DFT results

- Li5Co3O8 (P1): r2SCAN+U E_hull 7 meV atom⁻¹, ρ_calc 4.44 g/cm^3
- Y2MgS4 (Pnma): r2SCAN r2SCAN gap without SOC 2.92 eV; vs observed: Y2MgS4 (phase not stated): band gap 2.38 eV (monoclinic)